* trigonal Ca6Rh in P-3m1, no. 164: r2SCAN+rVV10 volume of the unit cell (7 atoms) 262.2 Å³
* monoclinic Ge2Bi2SeTe4 in Cm, no. 8: MACE-MPA-0 (machine-learned potential) volume of the unit cell 593.8 Å³, number of formula units Z 2, volume per atom 32.99 Å³
* orthorhombic CdHg2SSe2 in Imm2, no. 44: PBEsol volume of the unit cell 330.6 Å³, number of atoms in the cell 12
* cubic BaSrNb2O6 in Fm-3m, no. 225: PBEsol unit-cell volume 531.2 Å³, number of formula units Z 4
* LiAlH2 in Cmcm: PBEsol unit-cell volume 203.8 Å³, number of formula units Z 4
* monoclinic ZnBi2O4 in C2/m, no. 12: r²SCAN volume of the conventional unit cell 210.8 Å³, number of atoms in the cell 14
* 4Hb-tantalum(IV) sulfide: vdW-DF3-opt2 volume of the conventional unit cell (Z = 4) 226.1 Å³
* trigonal HfPtS3Se in P3m1, no. 156: r2SCAN+D3(BJ) unit cell volume (Z = 1) 128.5 Å³
* monoclinic CoGa2TiO6 in C2/c, no. 15: r2SCAN+U unit cell volume 438.8 Å³, number of formula units Z 4, volume per atom 10.97 Å³
* monoclinic Te4Sb3AsSe2 in Cm, no. 8: optPBE-vdW unit cell volume 629.7 Å³, number of atoms in the cell 20, volume per atom 31.48 Å³
* TiIr7 in Fm-3m: optB88-vdW unit cell volume (32 atoms) 467.4 Å³
* Fe4Co2PtNi in Amm2: PET-OMat-S (machine-learned potential) cell volume (16 atoms) 193.4 Å³
* tetragonal YScSi in P4/nmm, no. 129: mBEEF unit cell volume 137.8 Å³, number of atoms in the cell 6, volume per atom 22.97 Å³
* orthorhombic YScAlN3 in Amm2, no. 38: PBEsol conventional cell volume 281.6 Å³, number of formula units Z 4
* orthorhombic TiWSi4 in Cmmm, no. 65: PBEsol unit-cell volume 163.0 Å³, number of atoms in the cell 12
* trigonal Mg2ZnPb3Se3Te3 in P31m, no. 157: HSE06 unit cell volume (12 atoms) 373.1 Å³